a photodiode's simulation (drift-diffusion, with HSE06's gap and AMSET on r2SCAN's bands) run on 3R-CuAlO2 finished: bandwidth × quantum efficiency = 0.00 GHz, photodiode quantum efficiency (QE) at 355 nm = 0.00 %